DFT results

[DFT (r2SCAN)] Ni₅Si₂P₃ in Pbca: volume of the conventional unit cell = 982.4 Å³, number of atoms in the cell = 80
[DFT (PBEsol)] AgCuCoSn in Pmmm: unit cell volume = 57.97 Å³, number of formula units Z = 1, volume per atom = 14.49 Å³